Calculated properties

According to MACE-MPA-0 (machine-learned potential), Nb1 Ru2 Ta1 [P4/mmm, No. 123] has a cell volume (4 atoms) of 64.91 Å³.
According to DFT-r2SCAN, Al3 F17 Sn2 [Cm, No. 8] has a cell volume V of 581.7 Å³ and a number of formula units Z of 2.
At the PBE+D3(BJ) level, Sb2O5 [Cmcm] shows a unit cell volume of 392.0 Å³, a number of formula units Z of 4 and a volume per atom of 14.00 Å³.
According to DFT (LDA), Ba1 Cu1 F1 Te1 [P4/nmm, No. 129] has a cell volume of 170.7 Å³ and a number of formula units Z of 2.